formula	space group	functional	result
thallous chlorate	R3m, rhombohedral	DFT-r2SCAN	unit cell volume (hexagonal axes, 15 atoms) 256.6 Å³
BiYSr₂Se₅	C2/m, monoclinic	DFT-r2SCAN	unit cell volume (36 atoms) 1144 Å³
ordered Mg₀.₅Cd₀.₅S₀.₅Te₀.₅	P3m1, trigonal	r2SCANh	unit cell volume (4 atoms) 115.9 Å³
SnSi₄Ge₄C	Cm, monoclinic	DFT (LDA)	conventional cell volume (Z = 2) 382.6 Å³
PdGa₆La	P4/mmm, tetragonal	DFT-r2SCAN	unit cell volume 151.6 Å³; number of formula units Z 1
Co₆RhRu	Pmm2, orthorhombic	DFT-PBEsol	conventional cell volume (8 atoms) 89.95 Å³; volume per atom 11.24 Å³
SnZr₂	P6₃/mmc, hexagonal	DFT-HSE06	cell volume V 131.1 Å³; number of formula units Z 2; volume per atom 21.85 Å³
Nb2MoIr	Fm-3m	DFT-PBEsol	unit-cell volume 256.1 Å³; number of atoms in the cell 16
Co₈FeHf₃	R3m, rhombohedral	DFT-r2SCAN	volume of the unit cell (hexagonal axes, Z = 3) 473.0 Å³; volume per atom 13.14 Å³
Fe2Pt	I41/amd	MEAM (force field)	cell volume V 309.2 Å³; number of atoms in the cell 24; volume per atom 12.88 Å³
BePbSSe	P6₃mc, hexagonal	rev-vdW-DF2	unit cell volume 178.7 Å³; number of formula units Z 2
AuAg₃TeSe	R3, rhombohedral	revTPSS	cell volume V (hexagonal axes, Z = 3) 415.9 Å³; volume per atom 23.11 Å³
Bi₂Ge₃Te₆	R3̄m, rhombohedral	r2SCAN+rVV10	unit cell volume (hexagonal axes) 995.3 Å³; number of atoms in the cell 33
CaGe3Se4	R3	DFT-HSE06	unit-cell volume (hexagonal axes) 613.2 Å³; number of atoms in the cell 24
NiTlCl₃	P6₃/mmc, hexagonal	r2SCAN+rVV10	unit cell volume 229.9 Å³; number of atoms in the cell 10; volume per atom 22.99 Å³
Ni₄PtPd₄Co₄	I4/m, tetragonal	DFT-PBEsol	unit cell volume (Z = 2) 317.3 Å³